Simulation summary

Measurements on Lu2Si2O7 (C2/m) find a density of 6.23 g/cm³ (thortveitite type, monoclinic). Calculations on Lu$_{2}$Si$_{2}$O$_{7}$ [C2/m, No. 12] with r²SCAN yield an energy above the convex hull of 0.0 meV atom⁻¹, a cohesive energy of the solid of 6.93 eV atom⁻¹ and a volumetric mass density of 6.24 g/cm³. Calculations on C$_{18}$H$_{26}$N$_{6}$O$_{10}$ [P$\bar{1}$, No. 2] with r²SCAN+rVV10 yield an energy above the convex hull of 198 meV atom⁻¹, a cohesive energy of the solid of 4.70 eV atom⁻¹ and a volumetric mass density of 1.63 g/cm³. With r²SCAN, we obtain for CsTl(NO$_{3}$)$_{2}$ [C2/c, No. 15] an energy above the convex hull of 19 meV atom⁻¹, a cohesive energy of the solid of 3.75 eV atom⁻¹, a volumetric mass density of 3.87 g/cm³ and a ΔE$_{f}$ with SOC of -0.795 eV atom⁻¹. Calculations on C$_{5}$H$_{7}$N$_{3}$O$_{3}$ [P2$_{1}$/c, No. 14] with r²SCAN+rVV10 yield an energy above the convex hull of 359 meV atom⁻¹, a cohesive energy of the solid of 4.57 eV atom⁻¹ and a volumetric mass density of 1.61 g/cm³. With r²SCAN, we obtain for Rb$_{2}$(AsF$_{6}$)F$_{2}$ [C2/m, No. 12] an energy above the convex hull of 44 meV atom⁻¹, a cohesive energy of the solid of 3.48 eV atom⁻¹ and a volumetric mass density of 3.12 g/cm³. Calculations on Tl$_{2}$Cd$_{2}$(SO$_{4}$)$_{3}$ [P2$_{1}$3, No. 198] with r²SCAN yield an energy above the convex hull of 0.0 meV atom⁻¹, a cohesive energy of the solid of 4.08 eV atom⁻¹, a volumetric mass density of 5.43 g/cm³ and a ΔE$_{f}$ with SOC of -1.462 eV atom⁻¹. Calculations on C$_{18}$H$_{26}$N$_{2}$Se$_{2}$Sn [C2, No. 5] with r²SCAN+rVV10 yield an energy above the convex hull of 155 meV atom⁻¹, a cohesive energy of the solid of 4.51 eV atom⁻¹, a volumetric mass density of 1.88 g/cm³ and a ΔE$_{f}$ with SOC of -0.063 eV atom⁻¹. Calculations on KLi2CuF8 [P-1] with r²SCAN yield an energy above the convex hull of 65 meV atom⁻¹, a cohesive energy of the solid of 3.37 eV atom⁻¹ and a volumetric mass density of 3.05 g/cm³. Calculations on TiVO$_{4}$ [P2$_{1}$/c, No. 14] with r²SCAN+U yield an energy above the convex hull of 20 meV atom⁻¹ and a volumetric mass density of 4.45 g/cm³. Calculations on RbAl(NH$_{2}$)$_{4}$ [P4/n, No. 85] with r²SCAN+rVV10 yield an energy above the convex hull of 0.0 meV atom⁻¹, a cohesive energy of the solid of 3.63 eV atom⁻¹ and a volumetric mass density of 2.20 g/cm³. Calculations on HoErO$_{2}$Se [P2$_{1}$/m, No. 11] with r²SCAN (remark: 4f levels left out) yield an energy above the convex hull of 1 meV atom⁻¹ and a volumetric mass density of 8.17 g/cm³. With r²SCAN+rVV10, we obtain for ordered PbBr$_{1.5}$Cl$_{0.5}$ [P3m1, No. 156] an energy above the convex hull of 64 meV atom⁻¹, a cohesive energy of the solid of 3.10 eV atom⁻¹, a volumetric mass density of 5.62 g/cm³ and a ΔE$_{f}$ with SOC of -1.005 eV atom⁻¹. With r²SCAN+U, we obtain for NaAg2CeCl6 [P21/c] an energy above the convex hull of 46 meV atom⁻¹ and a volumetric mass density of 3.83 g/cm³. Calculations on Tl$_{2}$CuCl$_{2}$F$_{2}$ [Cmce, No. 64] with r²SCAN+U+rVV10 yield an energy above the convex hull of 5 meV atom⁻¹, a volumetric mass density of 6.53 g/cm³ and a ΔE$_{f}$ with SOC of -1.416 eV atom⁻¹. With r²SCAN+rVV10, we obtain for C$_{2}$H$_{6}$Br$_{3}$InSe [Pnma, No. 62] an energy above the convex hull of 43 meV atom⁻¹, a cohesive energy of the solid of 3.43 eV atom⁻¹ and a volumetric mass density of 3.36 g/cm³. Calculations on Tl3La2US6 [C2/m] with r²SCAN+rVV10 yield an energy above the convex hull of 58 meV atom⁻¹, a cohesive energy of the solid of 4.93 eV atom⁻¹, a volumetric mass density of 6.46 g/cm³ and a ΔE$_{f}$ with SOC of -1.551 eV atom⁻¹.